Simulation summary

| formula | space group | system | method | energy of the cheapest swap of two unlike atoms [eV] |
|---|---|---|---|---|
| monoclinic scandium monosilicate | #15 | elements: metals | r²SCAN | 3.06 |